First-principles data

LiIn3As2S2 (space group P-4m2) by r2SCAN meta-GGA → volume of the unit cell (Z = 1) 204.3 Å³